Simulation summary

With r2SCAN+rVV10, we obtain for LiTeI (P41, #76) a mass density of 4.28 g/cm^3 and a cohesive energy of the solid of 2.67 eV atom⁻¹.
Calculations on KNiAs (P4/nmm, #129) with DFT-r2SCAN yield a mass density of 4.35 g/cm^3, an energy relative to the most stable decomposition products of 61 meV/atom, a cohesive energy of the solid of 3.17 eV atom⁻¹ and a DOS at the Fermi level of 0.77 per eV per atom.
With DFT-r2SCAN, we obtain for Nb2In7C (R3m, #160) a mass density of 7.56 g/cm^3, a cohesive energy of the solid of 3.92 eV atom⁻¹ and a DOS at the Fermi level of 0.36 per eV per atom.
Calculations on NaMnCl3 (I-4) with r2SCAN+U yield a mass density of 2.19 g/cm^3. In the lab, NaMnCl3 (ilmenite type, R-3) shows a density of 2.62 g/cm³ (293 K, immersion in toluene).
With DFT-r2SCAN, we obtain for KInSiS4 (I-4, #82) a mass density of 2.54 g/cm^3 and a cohesive energy of the solid of 3.79 eV atom⁻¹.
With r2SCAN+rVV10, we obtain for Nb2C (P-3m1, #164) a mass density of 7.80 g/cm^3, an energy relative to the most stable decomposition products of 11 meV/atom, a cohesive energy of the solid of 7.68 eV atom⁻¹ and a DOS at the Fermi level of 0.28 per eV per atom. Measurements on it find a density of 7.85 g/cm³ (Mo2C type, x-ray). Measurements on Nb2C (hexagonal, P63/mmc) find a cohesive energy of 8.1 eV per atom (atomization energy from thermochemical data at 298 K).
With r2SCAN+rVV10, we obtain for Li2CaSiO4 (I-42m, #121) a mass density of 3.00 g/cm^3, an energy relative to the most stable decomposition products of -27 meV/atom and a cohesive energy of the solid of 5.66 eV atom⁻¹.
Calculations on ThNi2Si2 (I4/mmm, #139) with DFT-PBE yield a mass density of 8.43 g/cm^3, an energy relative to the most stable decomposition products of 12 meV/atom, a cohesive energy of the solid of 5.84 eV atom⁻¹ and a DOS at the Fermi level of 0.55 per eV per atom. Experimentally, it has a density of 8.49 g/cm³ (ThCr2Si2 type, X-ray density, X-ray diffraction).
With r2SCAN+D4, we obtain for As4TeSeS3 (P21, #4) a mass density of 3.98 g/cm^3.
Calculations on CaCdO2 (R-3m, #166) with DFT-r2SCAN yield a mass density of 5.75 g/cm^3, an energy relative to the most stable decomposition products of -5 meV/atom and a cohesive energy of the solid of 4.46 eV atom⁻¹.
Calculations on CaSn6Te2 (P-3m1) with DFT-PBEsol yield a mass density of 6.29 g/cm^3 and a DOS at the Fermi level of 0.46 per eV per atom.
With r2SCAN+rVV10, we obtain for Rb3Y2Cl9 (P321) a mass density of 2.95 g/cm^3 and a cohesive energy of the solid of 4.19 eV atom⁻¹.
Calculations on RhCuH2 (P-6m2, #187) with DFT-r2SCAN yield a mass density of 9.09 g/cm^3, an energy relative to the most stable decomposition products of 90 meV/atom, a cohesive energy of the solid of 3.43 eV atom⁻¹ and a DOS at the Fermi level of 0.41 per eV per atom.
With DFT-PBE, we obtain for EuZnSi (P63/mmc, #194) a mass density of 6.18 g/cm^3, an energy relative to the most stable decomposition products of -43 meV/atom, a cohesive energy of the solid of 3.06 eV atom⁻¹ and a DOS at the Fermi level of 0.73 per eV per atom.
Calculations on MgTa2O6 (P42/mnm, #136) with DFT-r2SCAN yield a mass density of 7.81 g/cm^3, an energy relative to the most stable decomposition products of 6 meV/atom and a cohesive energy of the solid of 6.99 eV atom⁻¹.
With r2SCAN+rVV10, we obtain for enargite-type Cu3PSe4 a mass density of 5.55 g/cm^3, an energy relative to the most stable decomposition products of -25 meV/atom and a cohesive energy of the solid of 3.54 eV atom⁻¹.